DFT results

compound, symmetry, case, method, remark, result
LiCrSi2O6 pyroxene, P21/c, -, r2SCAN+U, -, elastic tensor component C11 243 GPa; elastic tensor component C12 88.1 GPa; elastic tensor component C13 57.5 GPa; elastic tensor component C22 203 GPa; elastic tensor component C23 48.1 GPa; elastic tensor component C33 171 GPa
ZnS0.9375Se0.0625/ZnS0.75Se0.25 on ZnS0.9375Se0.0625(001), -, -, HSE06+SOC, -, conduction band offset ΔEc (positive if lower in ZnS0.9375Se0.0625) -0.043 eV; valence band offset ΔEv (positive if lower in ZnS0.75Se0.25) -0.219 eV; theoretical band gap of ZnS0.9375Se0.0625 3.275 eV; theoretical band gap of ZnS0.75Se0.25 3.013 eV
Ba3TiMoO8, R3m, -, DFT-r2SCAN, -, electron band mass 8.10 m_0
BiCuS2, R-3m, -, r2SCAN+rVV10, -, electron mass m* in the basal (ab) plane 0.20 m_0; electron effective mass along [001] 2.4 m_0
CaGa2O4, P21, -, "a search for hops corrected in HSE06 (with a learned potential, which alone relaxed some or all structures)", -, HSE06 diffusion barrier for interstitial copper along the most favourable path 1.333 eV
Cs2ZrBr3Cl3, P1, -, DFT-PBEsol, -, volume per atom 32.6 Å³ per atom
Ca3CePu2N6, C2/m, -, DFT-r2SCAN, -, "unsigned on-site spin magnetic moment (Pu, w/ SOC) 3.49 μB; spin contribution to the total magnetic moment with SOC 7.69 μB per formula unit"
Nb2AuN, Cmcm, -, DFT-r2SCAN, "metallic, and in good metals electrons carry most of the heat", K/G 2.99; longitudinal elastic wave velocity (vl) 5.21 km/s; vt 2.50 km/s; average speed of sound 2.82 km/s; θD 345 K; minimum lattice contribution to the thermal conductivity 0.96 W/m-K
Al6MoO12, R-3, -, DFT-r2SCAN, -, shear modulus of elasticity 123 GPa; Young's modulus 314 GPa
RbTlGa2F8, I-4, -, DFT-HSE06, -, theoretical VBM–CBM gap 6.22 eV
Ni4CuGa3, P4/mmm, -, DFT-r2SCAN, -, ρλ along the worst axis 9.73 ×10⁻¹⁶ Ω m²
Sc4AuIn3, P4/mmm, -, DFT-HSE06, -, theoretical VBM–CBM gap 0.00 eV
Ni4B3/AlN(0001) interface, -, -, DFT-r2SCAN, -, γ_int 2.04 J/m^2
a-La0.56Hf0.44OxNy (N/(N+O) = 0.13), -, -, r2SCAN+rVV10, a learned potential made the glass, minimum thermal conductivity κ_min at 300 K from the Cahill model 0.73 W/m-K; Cahill–Pohl κ_min(T → ∞) 0.79 W/m-K; longitudinal acoustic velocity 4.37 km/s; S-wave velocity 2.20 km/s
Ba2Mg3F10, C2/m, "F vacancy, site 4i at 0.26 0 0.72, in the growth that favours it most", r2SCAN with HSE06 band edges, -, formation energy (EF = Eg/2) -1.44 eV
ordered AlSe0.5S0.5, Cmmm, 3 + 3 superlattice, DFT-HSE06, -, D_calc 3.683 g/cm3; mean nearest-neighbour (NN) spacing 2.398 Å; lattice parameter along the a axis 5.303 Å; lattice parameter b 10.63 Å; c-axis lattice parameter 15.84 Å; average distance from S to its 5 nearest neighbors 2.566 Å